crystal, symmetry, system, theory, result
ilmenite-type LiNbO3, R-3, "(0001) surface, ending in Li over 3 O, from the bulk band edges", r2SCAN, surface ionisation energy 6.97 eV
InZr3S6, P21/m, -, r2SCAN, Bader volume averaged over In sites 23.5 Å3; Bader volume averaged over Zr sites 13.1 Å3; Bader volume averaged over S sites 25.6 Å3
Ba6InGa, I4/mmm, -, r2SCAN, closest Ba–Ga contact distance 3.58 Å; closest Ba–In contact distance 3.58 Å; first-neighbor distance r(Ba–Ba) 3.95 Å
Sc2FeGe2, Pbam, -, r2SCAN, average Sc Bader charge 1.48 e; average Fe Bader charge -0.30 e; average Ge Bader charge -1.34 e
Li2CeSe2S, Cmmm, -, r2SCAN, effective mass of electrons along the crystallographic a axis 38 m0; effective mass of electrons along the crystallographic c axis 48 m0
SrCu2(SeO3)2Cl2, P2_1, -, r2SCAN, closest Se–O contact distance 1.69 Å; closest Cu–O contact distance 1.92 Å; closest Cu–Cl contact distance 2.31 Å; closest Sr–O contact distance 2.50 Å
anti-rutile dititanium nitride, -, +1.5% uniaxial strain along [110], GFN1-xTB (tight binding), "total energy per atom referenced to zero strain 0.774 meV atom⁻¹; σ (uniaxial, tension positive) 1.206 GPa"
Fe6Ge2N, P4/mmm, -, r²SCAN with spin–orbit coupling, orbital magnetic moment of nitrogen with spins along the a axis 0.000 μB
zirconium ditelluride, C2/m, -, PBEsol, Debye temperature from elastic constants 220.3 K
NdMnO3, Pnma, -, r²SCAN+U, closest Mn–O contact distance 1.92 Å; closest Nd–O contact distance 2.37 Å
Ca, Im-3m, "(211) surface, ending in Ca over Ca", r2SCAN, outward relaxation of surface Ca atoms relative to the slab center -0.30 Å
Ag2ZnGeTe4, I-4, n-type carriers, HSE06 with spin–orbit coupling, (S²σ/τ)_max at T = 300 K 5.4 ×10¹⁰ W/(m K² s); (S²σ/τ)_max at T = 600 K 15 ×10¹⁰ W/(m K² s); (S²σ/τ)_max at T = 900 K 24 ×10¹⁰ W/(m K² s)
R-3c IrF3(10-11) on P42/mnm Bi2MgO6(100), -, -, r²SCAN+rVV10 with HSE06 band edges, hole barrier from IrF3 into Bi2MgO6 0.95 eV; electron barrier from Bi2MgO6 into IrF3 3.11 eV
SrAg2GeSe4, I222, -, HSE06 with spin–orbit coupling, intrinsic carrier concentration at 600 K 1.4e+16 per cm³; intrinsic carrier concentration at 900 K 3.2e+17 per cm³
C18H15Cl3N2Zn, P-1, -, r²SCAN+rVV10, closest N–H contact distance 1.02 Å; closest H–C contact distance 1.08 Å; closest N–C contact distance 1.33 Å; first-neighbor distance r(C–C) 1.37 Å; closest N–Zn contact distance 2.06 Å; closest Zn–Cl contact distance 2.24 Å
TaTi2Si2C5, P3m1, -, AM05, DOS within ~0.2 eV of EF 0.370 states/eV per atom